Formula & Symmetry & Method & r2SCAN E_g w/ SOC [eV] \\
\hline
monoclinic Rb2NaLaBr6 & P2_1/c & r²SCAN+SOC & 4.45 \\
monoclinic K2SnCl4F2 & C2/m & r²SCAN+SOC & 3.83 \\
orthorhombic Sr3GaN3 & Pnma & r²SCAN+SOC & 1.48 \\
monoclinic Ag3GaS3 & P2_1/c & r²SCAN+SOC & 0.69 \\